DFT results

Boltzmann transport with scattering in proportion to the density of states (r2SCAN's bands fitted to HSE06's, with spin-orbit coupling) predicts that alpha-scandium oxide hydroxide (space group Pnma) (temperature: 300, bands: hse06, doping: 19) has a thermoelectric power for 10¹⁹ electrons/cm³ at room temperature in the DOS scattering model of -414 μV K⁻¹ and a S (p = 10¹⁹ cm⁻³, T = 300 K, 1/τ ∝ DOS) of 373 μV K⁻¹.